{"formula": "Sc2NiCu3", "sg": "R-3m", "xc": "r2SCAN", "ħω_p (intraband, unscreened) [eV]": 4.59, "smallest eigenvalue of the unscreened plasma frequency tensor [eV]": 3.59, "lowest plasmon frequency [eV]": 12.97, "−Re(ε)/Im(ε) at a wavelength of 633 nm": 0.33, "fraction of incident sunlight absorbed by an opaque specimen [%]": 37, "T_vis of a 10 nm film [%]": 28}
{"formula": "MgHfIr4Zn2", "sg": "P4/mmm", "xc": "r2SCAN", "ħω_p (intraband, unscreened) [eV]": 5.75, "lowest plasmon frequency [eV]": 19.00, "fraction of incident sunlight absorbed by an opaque specimen [%]": 43, "T_vis of a 10 nm film [%]": 20, "energy width ΔE of the hyperbolic window [eV]": 0.00, "average interband contribution to Im(ε) in the 800–2500 nm range": 20}
{"formula": "TaAl", "sg": "Cmcm", "xc": "r2SCAN", "ħω_p (intraband, unscreened) [eV]": 4.81, "smallest eigenvalue of the unscreened plasma frequency tensor [eV]": 4.41, "lowest plasmon frequency [eV]": 19.25, "fraction of incident sunlight absorbed by an opaque specimen [%]": 44, "T_vis of a 10 nm film [%]": 22, "energy width ΔE of the hyperbolic window [eV]": 0.00}
{"formula": "Ca2Pd3PtGe4", "sg": "P-4m2", "xc": "r2SCAN", "ħω_p (intraband, unscreened) [eV]": 5.15, "smallest eigenvalue of the unscreened plasma frequency tensor [eV]": 3.16, "lowest plasmon frequency [eV]": 14.22, "−Re(ε)/Im(ε) at a wavelength of 633 nm": 1.0, "fraction of incident sunlight absorbed by an opaque specimen [%]": 31, "T_vis of a 10 nm film [%]": 42}
{"formula": "Ca2Au9Zn3", "sg": "C222", "xc": "r2SCAN", "ħω_p (intraband, unscreened) [eV]": 5.26, "smallest eigenvalue of the unscreened plasma frequency tensor [eV]": 5.13, "−Re(ε)/Im(ε) at a wavelength of 633 nm": 0.81, "fraction of incident sunlight absorbed by an opaque specimen [%]": 30, "T_vis of a 10 nm film [%]": 26, "energy width ΔE of the hyperbolic window [eV]": 0.00}
{"formula": "Ag2Au4Al", "sg": "Cmmm", "xc": "r2SCAN", "ħω_p (intraband, unscreened) [eV]": 6.96, "smallest eigenvalue of the unscreened plasma frequency tensor [eV]": 5.95, "−Re(ε)/Im(ε) at a wavelength of 633 nm": 1.6, "fraction of incident sunlight absorbed by an opaque specimen [%]": 20, "T_vis of a 10 nm film [%]": 31, "energy width ΔE of the hyperbolic window [eV]": 0.00}
{"formula": "BaAg2Sn2", "sg": "I4/mmm", "xc": "r2SCAN", "ħω_p (intraband, unscreened) [eV]": 5.15, "smallest eigenvalue of the unscreened plasma frequency tensor [eV]": 4.64, "fraction of incident sunlight absorbed by an opaque specimen [%]": 47, "T_vis of a 10 nm film [%]": 33, "average interband contribution to Im(ε) in the 800–2500 nm range": 10}
{"formula": "Ir2NiGa", "sg": "P4/mmm", "xc": "r2SCAN", "ħω_p (intraband, unscreened) [eV]": 3.80, "smallest eigenvalue of the unscreened plasma frequency tensor [eV]": 3.43, "lowest plasmon frequency [eV]": 20.77, "fraction of incident sunlight absorbed by an opaque specimen [%]": 40, "T_vis of a 10 nm film [%]": 17, "energy width ΔE of the hyperbolic window [eV]": 0.00}
{"formula": "LaMg3Cu8", "sg": "R3m", "xc": "r2SCAN", "ħω_p (intraband, unscreened) [eV]": 3.57, "smallest eigenvalue of the unscreened plasma frequency tensor [eV]": 3.06, "lowest plasmon frequency [eV]": 11.44, "−Re(ε)/Im(ε) at a wavelength of 633 nm": 0.90, "fraction of incident sunlight absorbed by an opaque specimen [%]": 29, "T_vis of a 10 nm film [%]": 34}
{"formula": "Ti6MnFe5", "sg": "Cmmm", "xc": "r2SCAN", "ħω_p (intraband, unscreened) [eV]": 4.26, "smallest eigenvalue of the unscreened plasma frequency tensor [eV]": 4.11, "lowest plasmon frequency [eV]": 10.34, "fraction of incident sunlight absorbed by an opaque specimen [%]": 44, "T_vis of a 10 nm film [%]": 10, "energy width ΔE of the hyperbolic window [eV]": 0.00}
{"formula": "BaPtBiSb", "sg": "Cmcm", "xc": "r2SCAN+rVV10", "ħω_p (intraband, unscreened) [eV]": 3.67, "smallest eigenvalue of the unscreened plasma frequency tensor [eV]": 2.22, "lowest plasmon frequency [eV]": 11.06, "fraction of incident sunlight absorbed by an opaque specimen [%]": 47, "T_vis of a 10 nm film [%]": 30, "energy width ΔE of the hyperbolic window [eV]": 0.19}
{"formula": "Ca2PdGe", "sg": "Amm2", "xc": "r2SCAN", "ħω_p (intraband, unscreened) [eV]": 3.51, "smallest eigenvalue of the unscreened plasma frequency tensor [eV]": 2.08, "lowest plasmon frequency [eV]": 6.65, "−Re(ε)/Im(ε) at a wavelength of 633 nm": 0.07, "fraction of incident sunlight absorbed by an opaque specimen [%]": 53, "T_vis of a 10 nm film [%]": 40}
{"formula": "Ba2Pd6AlGe", "sg": "C2/m", "xc": "r2SCAN", "ħω_p (intraband, unscreened) [eV]": 2.98, "smallest eigenvalue of the unscreened plasma frequency tensor [eV]": 2.53, "fraction of incident sunlight absorbed by an opaque specimen [%]": 48, "T_vis of a 10 nm film [%]": 25, "energy width ΔE of the hyperbolic window [eV]": 0.00, "average interband contribution to Im(ε) in the 800–2500 nm range": 23}
{"formula": "La2Ru2Al", "sg": "Immm", "xc": "r2SCAN", "ħω_p (intraband, unscreened) [eV]": 4.19, "smallest eigenvalue of the unscreened plasma frequency tensor [eV]": 3.24, "lowest plasmon frequency [eV]": 12.03, "fraction of incident sunlight absorbed by an opaque specimen [%]": 43, "T_vis of a 10 nm film [%]": 20, "energy width ΔE of the hyperbolic window [eV]": 0.00}
{"formula": "TiV2Mo5", "sg": "I4/mmm", "xc": "r2SCAN", "ħω_p (intraband, unscreened) [eV]": 7.41, "lowest plasmon frequency [eV]": 11.21, "−Re(ε)/Im(ε) at a wavelength of 633 nm": 0.12, "fraction of incident sunlight absorbed by an opaque specimen [%]": 32, "T_vis of a 10 nm film [%]": 15, "energy width ΔE of the hyperbolic window [eV]": 0.00}
{"formula": "La3Pd2Zn2Si4", "sg": "Immm", "xc": "r2SCAN", "ħω_p (intraband, unscreened) [eV]": 3.39, "smallest eigenvalue of the unscreened plasma frequency tensor [eV]": 2.83, "lowest plasmon frequency [eV]": 13.80, "fraction of incident sunlight absorbed by an opaque specimen [%]": 48, "T_vis of a 10 nm film [%]": 32, "energy width ΔE of the hyperbolic window [eV]": 0.00}
{"formula": "V2CS2", "sg": "R-3m", "xc": "r2SCAN+rVV10", "ħω_p (intraband, unscreened) [eV]": 3.22, "smallest eigenvalue of the unscreened plasma frequency tensor [eV]": 1.29, "lowest plasmon frequency [eV]": 8.28, "fraction of incident sunlight absorbed by an opaque specimen [%]": 54, "T_vis of a 10 nm film [%]": 26, "energy width ΔE of the hyperbolic window [eV]": 0.14}
{"formula": "V6RuGa", "sg": "Pm-3", "xc": "r2SCAN", "ħω_p (intraband, unscreened) [eV]": 3.29, "lowest plasmon frequency [eV]": 17.98, "−Re(ε)/Im(ε) at a wavelength of 633 nm": 0.31, "fraction of incident sunlight absorbed by an opaque specimen [%]": 33, "T_vis of a 10 nm film [%]": 15, "average interband contribution to Im(ε) in the 800–2500 nm range": 71}
{"formula": "Sr4Mg6F19", "sg": "I23", "xc": "r2SCAN", "ħω_p (intraband, unscreened) [eV]": 2.06, "lowest plasmon frequency [eV]": 1.38, "interband transition threshold [eV]": 10.32, "extent of the optically clear region above the plasmon energy [eV]": 8.94, "fraction of incident sunlight absorbed by an opaque specimen [%]": 77, "T_vis of a 10 nm film [%]": 97}
{"formula": "BaTeSe2", "sg": "C222", "xc": "r2SCAN+rVV10", "ħω_p (intraband, unscreened) [eV]": 3.52, "smallest eigenvalue of the unscreened plasma frequency tensor [eV]": 0.30, "lowest plasmon frequency [eV]": 11.03, "−Re(ε)/Im(ε) at a wavelength of 633 nm": 0.03, "fraction of incident sunlight absorbed by an opaque specimen [%]": 63, "T_vis of a 10 nm film [%]": 57}
{"formula": "AgNi2AuO4", "sg": "P-6m2", "xc": "r2SCAN+U", "ħω_p (intraband, unscreened) [eV]": 3.39, "smallest eigenvalue of the unscreened plasma frequency tensor [eV]": 2.36, "lowest plasmon frequency [eV]": 1.51, "extent of the optically clear region above the plasmon energy [eV]": 0.00, "fraction of incident sunlight absorbed by an opaque specimen [%]": 61, "T_vis of a 10 nm film [%]": 70}
{"formula": "ordered BaSn0.5Ge0.5", "sg": "P21/m", "xc": "r2SCAN", "ħω_p (intraband, unscreened) [eV]": 1.74, "smallest eigenvalue of the unscreened plasma frequency tensor [eV]": 0.81, "lowest plasmon frequency [eV]": 10.07, "fraction of incident sunlight absorbed by an opaque specimen [%]": 60, "T_vis of a 10 nm film [%]": 32, "energy width ΔE of the hyperbolic window [eV]": 0.00}
{"formula": "La3Au2Zn2Si4", "sg": "Immm", "xc": "r2SCAN", "ħω_p (intraband, unscreened) [eV]": 2.91, "smallest eigenvalue of the unscreened plasma frequency tensor [eV]": 1.96, "lowest plasmon frequency [eV]": 13.83, "fraction of incident sunlight absorbed by an opaque specimen [%]": 49, "T_vis of a 10 nm film [%]": 22, "energy width ΔE of the hyperbolic window [eV]": 0.00}
{"formula": "Ta2PdPt6", "sg": "C2/m", "xc": "r2SCAN", "ħω_p (intraband, unscreened) [eV]": 3.26, "smallest eigenvalue of the unscreened plasma frequency tensor [eV]": 2.99, "fraction of incident sunlight absorbed by an opaque specimen [%]": 40, "T_vis of a 10 nm film [%]": 16, "energy width ΔE of the hyperbolic window [eV]": 0.00, "average interband contribution to Im(ε) in the 800–2500 nm range": 47}
{"formula": "filled skutterudite NdRu4Sb12", "xc": "r2SCAN", "ħω_p (intraband, unscreened) [eV]": 1.76, "lowest plasmon frequency [eV]": 16.26, "fraction of incident sunlight absorbed by an opaque specimen [%]": 50, "T_vis of a 10 nm film [%]": 19, "average interband contribution to Im(ε) in the 800–2500 nm range": 12}
{"formula": "CaMgNi", "sg": "Pnma", "xc": "r2SCAN", "ħω_p (intraband, unscreened) [eV]": 4.05, "smallest eigenvalue of the unscreened plasma frequency tensor [eV]": 3.85, "lowest plasmon frequency [eV]": 10.68, "−Re(ε)/Im(ε) at a wavelength of 633 nm": 0.53, "fraction of incident sunlight absorbed by an opaque specimen [%]": 33, "T_vis of a 10 nm film [%]": 26}
{"formula": "Pd14GaSn", "sg": "P4/mmm", "xc": "r2SCAN", "ħω_p (intraband, unscreened) [eV]": 4.73, "smallest eigenvalue of the unscreened plasma frequency tensor [eV]": 4.45, "−Re(ε)/Im(ε) at a wavelength of 633 nm": 0.64, "fraction of incident sunlight absorbed by an opaque specimen [%]": 31, "T_vis of a 10 nm film [%]": 25, "energy width ΔE of the hyperbolic window [eV]": 0.00}
{"formula": "BaPt2O4", "sg": "I41/a", "xc": "r2SCAN", "ħω_p (intraband, unscreened) [eV]": 1.87, "smallest eigenvalue of the unscreened plasma frequency tensor [eV]": 1.75, "lowest plasmon frequency [eV]": 1.82, "extent of the optically clear region above the plasmon energy [eV]": 1.33, "fraction of incident sunlight absorbed by an opaque specimen [%]": 61, "T_vis of a 10 nm film [%]": 93}
{"formula": "CaIrIn2Al2", "sg": "Pmma", "xc": "r2SCAN", "ħω_p (intraband, unscreened) [eV]": 3.67, "smallest eigenvalue of the unscreened plasma frequency tensor [eV]": 2.97, "lowest plasmon frequency [eV]": 13.82, "fraction of incident sunlight absorbed by an opaque specimen [%]": 47, "T_vis of a 10 nm film [%]": 15, "energy width ΔE of the hyperbolic window [eV]": 0.00}
{"formula": "LaPtP", "sg": "P63/mmc", "xc": "r2SCAN", "ħω_p (intraband, unscreened) [eV]": 2.72, "smallest eigenvalue of the unscreened plasma frequency tensor [eV]": 1.81, "lowest plasmon frequency [eV]": 14.50, "fraction of incident sunlight absorbed by an opaque specimen [%]": 56, "T_vis of a 10 nm film [%]": 40, "energy width ΔE of the hyperbolic window [eV]": 0.00}
{"formula": "BaHfAu2Ga2", "sg": "P-6m2", "xc": "r2SCAN", "ħω_p (intraband, unscreened) [eV]": 3.23, "smallest eigenvalue of the unscreened plasma frequency tensor [eV]": 1.84, "lowest plasmon frequency [eV]": 11.95, "fraction of incident sunlight absorbed by an opaque specimen [%]": 50, "T_vis of a 10 nm film [%]": 29, "energy width ΔE of the hyperbolic window [eV]": 0.00}
{"formula": "YInBi2", "sg": "P4/mmm", "xc": "r2SCAN+rVV10", "ħω_p (intraband, unscreened) [eV]": 7.31, "smallest eigenvalue of the unscreened plasma frequency tensor [eV]": 7.10, "lowest plasmon frequency [eV]": 13.64, "−Re(ε)/Im(ε) at a wavelength of 633 nm": 0.74, "fraction of incident sunlight absorbed by an opaque specimen [%]": 26, "T_vis of a 10 nm film [%]": 25}